Calculations on Ba3CdGe2O8 (space group P-3m1) with DFT-r2SCAN yield an avg. Bader charge (Ba) of 1.61 e, an avg. Bader charge (Cd) of 1.38 e, an avg. Bader charge (Ge) of 2.39 e and an avg. Bader charge (O) of -1.37 e.